| Crystal | Symmetry | System | Theory | Theoretical E_g (direct) [eV] |
|---|---|---|---|---|
| ScAlN2 | R-3m | +0.8% biaxial strain in the (0001) plane | HSE06 | 3.922 |